When the W-Pt-Ru compound WPtRu (#129) is calculated with PBEsol+DMFT, the electronic specific heat coefficient is 4.563 mJ/(mol K²).

When the La-Mg-Rh-Cu compound La₂Mg₄RhCu (#38) is calculated with r2SCAN, the ΔE_hull is 0.0 meV per atom, the energy of cohesion is 3.34 eV/atom, the DOS at EF is 0.51 per eV per atom, the bare electronic specific heat coefficient γ is 9.60 mJ/(mol K²) and the mass density is 4.84 g/cm³.

When Ca3ZrSi2O9 (P21/c) is calculated with r2SCAN, the vibrational entropy at 50 K is 14 J/(mol K), the vibrational entropy at 100 K is 61 J/(mol K), the vibrational entropy at 200 K is 172 J/(mol K), the vibrational entropy at 298 K is 268 J/(mol K), the vibrational entropy at 600 K is 483 J/(mol K) and the vibrational entropy at 1000 K is 660 J/(mol K).

We ran r2SCAN on the Fe-Ni-Cu compound FeNi₂Cu (#139) and found that its ΔE_hull is 39 meV per atom, its energy of cohesion is 4.52 eV/atom, its DOS at EF is 0.46 per eV per atom, its bare electronic specific heat coefficient γ is 4.36 mJ/(mol K²) and its mass density is 8.89 g/cm³.

We ran r2SCAN on the Sr-Mg-Cu compound SrMg₂Cu₂ (#139) and found that its ΔE_hull is 66 meV per atom, its energy of cohesion is 2.65 eV/atom, its DOS at EF is 0.52 per eV per atom, its bare electronic specific heat coefficient γ is 6.15 mJ/(mol K²) and its mass density is 3.97 g/cm³.

When α-quartz SiO₂ is calculated with r2SCAN, the entropy at 298.15 K is 41.64 J/(mol K). Experimentally, SiO2 (P3221) has a standard entropy of 41.8 J/(mol K) (alpha quartz).

We ran harmonic phonons in HSE06 (with PBEsol+U's Born charges) on strontium vanadium oxide (SrV₄O₉) (#85) and found that its HSE06 vibrational entropy S_vib at 298 K is 259 J/(mol K), its CV (298 K, harmonic, HSE06) is 253 J/(mol K), its upper-to-lower edge frequency ratio of the lowest phonon band gap (HSE06, 1 if no gap) is 1.41, its highest Γ-point phonon frequency without LO-TO splitting (HSE06) is 1082 1/cm, its HSE06 imaginary soft-mode frequency (most negative value, 0 if none) is 0 1/cm and its wavenumber of the lowest-lying q = 0 optical phonon at the HSE06 level (negative for an unstable mode) is 99 1/cm.

When the Ti-V-Pd compound TiVPd₁₀ (#12) is calculated with PBEsol+DMFT, the electronic specific heat coefficient is 36.92 mJ/(mol K²).

We ran r2SCAN on the Fe-Pd-Ag compound FePd₉Ag₂ (#123) and found that its ΔE_hull is 24 meV per atom, its energy of cohesion is 4.02 eV/atom, its DOS at EF is 0.84 per eV per atom, its bare electronic specific heat coefficient γ is 23.6 mJ/(mol K²) and its mass density is 11.26 g/cm³.

We ran r2SCAN+rVV10 on titanium molybdenum telluride (TiMo₂Te₆) (#12) and found that its ΔE_hull is 69 meV per atom, its energy of cohesion is 3.96 eV/atom, its DOS at EF is 0.35 per eV per atom, its bare electronic specific heat coefficient γ is 7.47 mJ/(mol K²), its mass density is 6.97 g/cm³ and its ΔEf with SOC is -0.409 eV/atom.

We ran r2SCAN on Ni₃GeS (#26) and found that its ΔE_hull is 40 meV per atom, its energy of cohesion is 4.47 eV/atom, its DOS at EF is 0.49 per eV per atom, its bare electronic specific heat coefficient γ is 5.75 mJ/(mol K²) and its mass density is 6.91 g/cm³.

When LiHoMgWN4 (Pc) is calculated with r2SCAN, harmonic, the first phonon band gap edge ratio from r2SCAN (upper/lower, 1 when there is no gap) is 1.02, the vibrational zero-point energy at the r²SCAN level is 72.9 meV per atom and the r2SCAN vibrational entropy at 298 K is 149.6 J/(mol K).

When the Ta-Rh-Pt compound TaRh₂Pt₆ (#136) is calculated with r2SCAN, the ΔE_hull is 0.0 meV per atom, the energy of cohesion is 6.31 eV/atom, the DOS at EF is 0.94 per eV per atom, the bare electronic specific heat coefficient γ is 19.98 mJ/(mol K²), the mass density is 19.07 g/cm³ and the ΔEf with SOC is -0.422 eV/atom.

When EuCl₃·6H₂O (#13) is calculated with r2SCAN+rVV10, the constant-volume heat capacity (Cv, 50 K) is 73 J/(mol K), the constant-volume heat capacity (Cv, 100 K) is 154 J/(mol K), the constant-volume heat capacity (Cv, 200 K) is 257 J/(mol K), the constant-volume heat capacity (Cv, 298 K) is 315 J/(mol K), the constant-volume heat capacity (Cv, 600 K) is 389 J/(mol K) and the constant-volume heat capacity (Cv, 1000 K) is 438 J/(mol K). When it is measured, the heat capacity is 87.7 cal/(mol K) for EuCl3(H2O)6 (298 K).

We ran r2SCAN on Ga (#63) and found that its constant-volume heat capacity (Cv, 50 K) is 13.4 J/(mol K), its constant-volume heat capacity (Cv, 100 K) is 20.4 J/(mol K), its constant-volume heat capacity (Cv, 200 K) is 23.6 J/(mol K), its constant-volume heat capacity (Cv, 298 K) is 24.3 J/(mol K), its constant-volume heat capacity (Cv, 600 K) is 24.8 J/(mol K) and its constant-volume heat capacity (Cv, 1000 K) is 24.9 J/(mol K). Measurements on Ga (orthorhombic, Cmce) find a heat capacity of 26.3 J/(mol K).

We ran r2SCAN on the Ca-Y-Ag-Sn compound CaYAgSn (#216) and found that its ΔE_hull is 50 meV per atom, its energy of cohesion is 3.67 eV/atom, its DOS at EF is 0.39 per eV per atom, its bare electronic specific heat coefficient γ is 3.68 mJ/(mol K²), its mass density is 5.75 g/cm³ and its ΔEf with SOC is -0.591 eV/atom.

We ran PBEsol+DMFT on V₂AlC MAX phase (+4.5% [11̄00] uniaxial strain) and found that its electronic specific heat coefficient is 7.056 mJ/(mol K²). When unstrained V2AlC (MAX phase, P63/mmc) is measured, the Sommerfeld coefficient is 9.08 mJ/(mol K²) (low-temperature heat capacity).

We ran r2SCAN on orthorhombic LaS₂ and found that its constant-volume heat capacity (Cv, 50 K) is 18.9 J/(mol K), its constant-volume heat capacity (Cv, 100 K) is 43.8 J/(mol K), its constant-volume heat capacity (Cv, 200 K) is 63.3 J/(mol K), its constant-volume heat capacity (Cv, 298 K) is 69.0 J/(mol K), its constant-volume heat capacity (Cv, 600 K) is 73.2 J/(mol K) and its constant-volume heat capacity (Cv, 1000 K) is 74.4 J/(mol K).

We ran r2SCAN on the Sc-Zn compound ScZn₄ (#139) and found that its ΔE_hull is 69 meV per atom, its energy of cohesion is 2.22 eV/atom, its DOS at EF is 0.49 per eV per atom, its bare electronic specific heat coefficient γ is 5.75 mJ/(mol K²) and its mass density is 6.22 g/cm³.

We ran PBEsol+DMFT on the Ta-Ni compound TaNi₂ (#227) and found that its electronic specific heat coefficient is 11.934 mJ/(mol K²).

We ran PBEsol+DMFT on a (110) slab of Mg-Zr-Mo compound MgZr₂Mo (#123) (4.8 Å thin film) and found that its electronic specific heat coefficient is 12.160 mJ/(mol K²).

We ran PBEsol+DMFT on BaNiSnSb (Cmcm) and found that its electronic specific heat coefficient is 4.564 mJ/(mol K²).

When the Co-Sn compound CoSn (#221) is calculated with PBEsol+DMFT, the electronic specific heat coefficient is 8.736 mJ/(mol K²).

When NpSb2 (Cmce) is calculated with r2SCAN+rVV10, the ΔE_hull is 0.0 meV per atom, the energy of cohesion is 4.20 eV/atom, the DOS at EF is 0.28 per eV per atom, the bare electronic specific heat coefficient γ is 1.98 mJ/(mol K²), the mass density is 9.42 g/cm³ and the ΔEf with SOC is -0.651 eV/atom.

We ran r2SCAN on the La-Rh compound La₄Rh₃ (#220) and found that its ΔE_hull is 0.0 meV per atom, its energy of cohesion is 5.31 eV/atom, its DOS at EF is 0.73 per eV per atom, its bare electronic specific heat coefficient γ is 12.04 mJ/(mol K²) and its mass density is 7.90 g/cm³.

We ran r2SCAN on Co2Ni8Zn (C2/m) and found that its ΔE_hull is 19 meV per atom, its energy of cohesion is 4.41 eV/atom, its DOS at EF is 0.82 per eV per atom, its bare electronic specific heat coefficient γ is 21.3 mJ/(mol K²) and its mass density is 9.18 g/cm³.

When potassium thorium oxide (K₄ThO₄) (#2) is calculated with r2SCAN, harmonic, the first phonon band gap edge ratio from r2SCAN (upper/lower, 1 when there is no gap) is 1.36, the vibrational zero-point energy at the r²SCAN level is 36.8 meV per atom and the r2SCAN vibrational entropy at 298 K is 300.6 J/(mol K).

We ran r2SCAN+rVV10 on a-Ta₀.₅₈Pb₀.₃₁Al₀.₁₁O₁.₉₃ (remark: a learned potential made the glass) and found that its vibrational entropy (300 K) is 2.81 k_B per atom and its ZPVE is 66.3 meV per atom.

When yttrium platinum gold silicide (Y₂Pt₄AuSi₃) (#115) is calculated with r2SCAN, the ΔE_hull is 102 meV per atom, the energy of cohesion is 5.84 eV/atom, the DOS at EF is 0.59 per eV per atom, the bare electronic specific heat coefficient γ is 14.0 mJ/(mol K²), the mass density is 11.52 g/cm³ and the ΔEf with SOC is -0.990 eV/atom.

We ran r2SCAN on the Cu-Ga-Al compound CuGaAl (#131) and found that its ΔE_hull is 10 meV per atom, its energy of cohesion is 3.60 eV/atom, its DOS at EF is 0.28 per eV per atom, its bare electronic specific heat coefficient γ is 1.95 mJ/(mol K²) and its mass density is 5.66 g/cm³.

We ran r2SCAN+rVV10 on Cs₃SbS₄ (#62) and found that its constant-volume heat capacity (Cv, 50 K) is 100.8 J/(mol K), its constant-volume heat capacity (Cv, 100 K) is 144.8 J/(mol K), its constant-volume heat capacity (Cv, 200 K) is 177.6 J/(mol K), its constant-volume heat capacity (Cv, 298 K) is 188.0 J/(mol K), its constant-volume heat capacity (Cv, 600 K) is 196.8 J/(mol K) and its constant-volume heat capacity (Cv, 1000 K) is 198.4 J/(mol K).

When Nb4SiC2Sb (P-6m2) is calculated with PBEsol+DMFT, the electronic specific heat coefficient is 12.248 mJ/(mol K²).